DFT-r2SCAN predicts that orthorhombic Hg3ZnTe4 (Amm2, no. 38) (at 1 GPa) has a lattice constant a of 4.523 Å, a lattice constant b of 9.081 Å, a lattice constant c of 12.83 Å, a density of 7.418 g/cm³, a mean distance to the nearest neighbour of 2.733 Å and a shortest distance from Hg to its first shell of neighbours of 2.796 Å.
DFT-r2SCAN predicts that tetragonal NaFeI4 (I-4, no. 82) (remark: not the ground state; doubtful: two programs disagree under PBEsol) has a lattice constant a of 6.859 Å and a lattice constant c of 11.72 Å.